Within r2SCAN, Sr3O2(PO4) (space group Cmc2_1) is found to have a hole eff. mass (c direction) of 1.1 m₀ and a hole effective mass along the a axis of 19 m₀.
Within r2SCAN+rVV10, In2(SO4)3·5H2O (space group P-1) is found to have a m_h* (7° from b) of 8.6 m₀ and a hole effective mass at 7° from the a* axis of 32 m₀.